Calculated properties

| Compound | Symmetry | Method | Result |
|---|---|---|---|
| LiIO₃ (lithium iodate) | P6₃, No. 173 | MACE-MPA-0 (machine-learned potential) | volume of the unit cell (Z = 2) 138.7 Å³ |
| SrPbBr₂Cl₂ | P4̄m2, No. 115 | DFT-PBEsol | cell volume V (Z = 1) 180.3 Å³; volume per atom 30.04 Å³ |
| La₈P₄SeS₂ | C2/m, No. 12 | r2SCAN+D4 | conventional cell volume (30 atoms) 857.5 Å³; volume per atom 28.58 Å³ |
| Zn₂SnGeO₆ | R3, No. 146 | SevenNet-l3i5+D3(BJ) (machine-learned potential) | conventional cell volume (hexagonal axes) 319.5 Å³; number of formula units Z 3 |
| cubic K₂Sn₂O₃ | - | r2SCAN+rVV10 | cell volume V (Z = 4) 567.3 Å³ |
| AgTaI6 | C2221 | r2SCAN+rVV10 | volume of the unit cell (32 atoms) 1204 Å³ |
| W2Al | P42/mnm | DFT-PBE | conventional cell volume 461.6 Å³; number of formula units Z 10 |
| intermetallic NbRu₂CoAl₂ | Pmma, No. 51 | SevenNet-0 (machine-learned potential) | unit cell volume 167.3 Å³; number of atoms in the cell 12; volume per atom 13.94 Å³ |
| molybdenum chromium platinum nitride MoCr₂PtN | P4/mmm, No. 123 | DFT-r2SCAN | cell volume V 63.15 Å³; number of formula units Z 1 |
| AlN | R3m | DFT-r2SCAN | cell volume (hexagonal axes, 30 atoms) 312.6 Å³ |
| Y2Nb2C3 | C2/m | r2SCAN+D3(BJ) | cell volume 217.0 Å³; number of atoms in the cell 14 |
| CaB₂SiO₆ | R3̄, No. 148 | PET-MAD-S 1.6 (machine-learned potential) | unit cell volume (hexagonal axes) 282.6 Å³; number of formula units Z 3 |
| Ag₅PO₄F₂ | Amm2, No. 38 | SevenNet-l3i5+D3(BJ) (machine-learned potential) | unit cell volume (24 atoms) 335.2 Å³; volume per atom 13.97 Å³ |
| MgSnN₂ (magnesium tin nitride) | P3m1, No. 156 | DFT-PBEsol | unit cell volume (4 atoms) 56.37 Å³ |
| strontium calcium titanium silicide Sr₂CaTi₃Si₃ | P6₃/mcm, No. 193 | DFT-r2SCAN | unit cell volume (Z = 2) 437.8 Å³ |
| intermetallic ZrNi₄In | F4̄3m, No. 216 | DFT-r2SCAN | conventional cell volume (Z = 4) 323.0 Å³ |
| rubidium sodium holmium fluoride Rb₂NaHoF₆ | I4/m, No. 87 | DFT-HSE06 | cell volume V (20 atoms) 352.6 Å³; volume per atom 17.63 Å³ |
| hexagonal TlNiF₃ | - | DFT-r2SCAN | unit cell volume 423.0 Å³; number of atoms in the cell 30; volume per atom 14.10 Å³ |
| lanthanum zinc tin silicide LaZnSn₂Si | I4mm, No. 107 | DFT-PBEsol | unit-cell volume 233.3 Å³; number of formula units Z 2 |
| manganese tungsten nitride MnWN₂ | R3m, No. 160 | DFT-r2SCAN | volume of the unit cell (hexagonal axes) 127.9 Å³; number of formula units Z 3 |
| tantalum tungsten molybdenum nitride TaWMo₂N₄ | P3̄m1, No. 164 | r2SCAN-L | unit cell volume 82.68 Å³; number of formula units Z 1; volume per atom 10.33 Å³ |
| intermetallic ScFeIr₂ | Fm3̄m, No. 225 | DFT-r2SCAN | conventional cell volume 240.5 Å³; number of atoms in the cell 16 |
| NiTh5N4 | R3m | DFT-r2SCAN | conventional cell volume (hexagonal axes, 30 atoms) 553.8 Å³ |
| ordered Hf₀.₅Zr₀.₅Cu | P4mm, No. 99 | DFT-PBEsol | unit cell volume 66.31 Å³; number of atoms in the cell 4 |
| NbSi4C4Sn | Imm2 | DFT-PBE | unit cell volume (Z = 2) 267.8 Å³ |
| RbLi2AcF6 | P4/mmm | DFT-PBEsol | conventional cell volume 122.0 Å³; number of formula units Z 1 |
| RbGeCl₃ (rubidium germanium trichloride) | Amm2, No. 38 | PET-MAD-S 1.6 (machine-learned potential) | unit cell volume (Z = 4) 585.7 Å³ |
| W2OsBe3 | P63/mmc | DFT-PBE | unit-cell volume (Z = 2) 141.8 Å³ |
| La5LiS8 | I-4 | DFT-HSE06 | unit cell volume 653.3 Å³; number of formula units Z 2 |
| yttrium aluminum carbide YAlC | P4/nmm, No. 129 | DFT-r2SCAN | cell volume V 100.9 Å³; number of atoms in the cell 6 |
| PbSn(PO₄)₂ | P2₁/c, No. 14 | r2SCAN+rVV10 | volume of the unit cell (Z = 4) 622.6 Å³ |
| titanium tantalum niobium sulfide TiTa₂NbS₈ | P2/m, No. 10 | rVV10 | volume of the unit cell (Z = 1) 238.4 Å³ |